Simulation summary

* CuGaTb in No. 62: GGA-PBE unit cell volume 231.6 Å³, number of formula units Z 4
* HfO6SnSr2 in No. 123: LDA unit cell volume 132.3 Å³, number of atoms in the cell 10
* CdNa4S4Zn in No. 23: PET-MAD-S 1.6+D3(BJ) (machine-learned potential) cell volume 433.6 Å³, number of atoms in the cell 20
* C8Mo2Nb7 in No. 12: r²SCAN unit cell volume 396.8 Å³, number of atoms in the cell 34
* LiHfIrGe in F-43m: r²SCAN volume of the unit cell 240.6 Å³, number of formula units Z 4, volume per atom 15.04 Å³
* CGeSiSn in No. 160: PET-MAD-S 1.6 (machine-learned potential) unit-cell volume (hexagonal axes) 221.9 Å³, number of atoms in the cell 12
* gamma-CuI in F-43m: HSE unit cell volume 226.5 Å³, number of formula units Z 4
* S2Sc2Te in No. 71: GGA-PBEsol cell volume (10 atoms) 241.7 Å³, volume per atom 24.17 Å³